| Crystal | Space group | System | experiment | Theory | Computed band gap [eV] |
|---|---|---|---|---|---|
| NbNi₂Sn(110) slab | Fm3̄m, #225 | 6.5 Å film | bulk NbNi2Sn (Heusler, Fm-3m): band gap = 0 eV (a metal, no gap) | HSE | 0.00 |